Computed values

Q: What does r2SCAN+rVV10 give for a rhombohedral cadmium chloride (0001)/cubic thorium dioxide (111) stack, coincidence cell 2?
A: The work of separation W_sep is 0.255 J/m2, the shortest nearest-neighbour distance across the interface is 3.06 angstrom and the interface dipole potential step ΔV is -0.0521 eV.

Q: What does r2SCAN+rVV10 give for a monoclinic XeF3(10-1)/cubic cadmium sulfide (111)A stack?
A: The work of separation W_sep is 1.11 J/m2, the shortest nearest-neighbour distance across the interface is 1.61 angstrom and the interface dipole potential step ΔV is 1.63 eV.

Task: estimate the r2SCAN+rVV10 result for Fm-3m CoSi2(110) on P42/mnm MgF2(110) (remark: this method failed a lab check: work of separation).
Answer: work of separation W_sep 0.47 J/m2

Task: estimate the r2SCAN+rVV10 result for a body-centered cubic lithium(100)/cubic SrPd2(100) stack.
Answer: work of separation W_sep 1.94 J/m2, shortest nearest-neighbour distance across the interface 2.37 angstrom and work function difference (film minus the substrate) -0.840 eV

Q: What does r2SCAN+rVV10 give for a hexagonal niobium diboride (10-11)/cubic yttrium oxide (110) stack (remark: this method failed a lab check: work of separation)?
A: The work of separation W_sep is 1.27 J/m2.

Task: estimate the r2SCAN+rVV10 result for a film of rhenium(0001) on molybdenum mononitride (10−11) (δ-MoN type).
Answer: work of separation W_sep 4.74 J/m2, adhesion work (no more than twice the surface energy of the metal) 4.74 J/m2, equilibrium wetting angle θeq 61 degrees and vertical distance across the interface 2.00 angstrom

Q: What does r2SCAN+rVV10 give for a film of chromium(110) on tantalum hemicarbide (0001) (anti-CdI2 type)?
A: The work of separation W_sep is 5.35 J/m2, the adhesion work (no more than twice the surface energy of the metal) is 5.35 J/m2 and the vertical distance across the interface is 2.31 angstrom.

Task: estimate the r2SCAN+rVV10 result for an orthorhombic silver thiophosphate (100)/rhombohedral sodium yttrium sulfide (0001) stack.
Answer: work of separation W_sep 0.756 J/m2, shortest nearest-neighbour distance across the interface 2.49 angstrom and interface dipole potential step ΔV 2.83 eV

Task: estimate the r2SCAN+rVV10 result for a CsCl-type YAg(110)/monoclinic yttrium tantalate (001) stack (remark: this method failed a lab check: work of separation).
Answer: work of separation W_sep 1.66 J/m2

Task: estimate the r2SCAN+rVV10 result for a hexagonal Pt2Si3(10-10)/cubic hafnium nitride (100) stack.
Answer: work of separation W_sep 2.19 J/m2, shortest nearest-neighbour distance across the interface 1.88 angstrom and work function difference (film minus the substrate) 2.77 eV

Task: estimate the r2SCAN+rVV10 result for a cubic tantalum carbide (100)/orthorhombic SrSi6N8(100) stack (remark: this method failed a lab check: work of separation).
Answer: work of separation W_sep 1.76 J/m2

Q: What does r2SCAN+rVV10 give for an orthorhombic Ag5SbS4(010)/orthorhombic strontium hafnate (101) stack?
A: The work of separation W_sep is 0.56 J/m2, the shortest nearest-neighbour distance across the interface is 2.06 angstrom and the interface dipole potential step ΔV is 2.88 eV.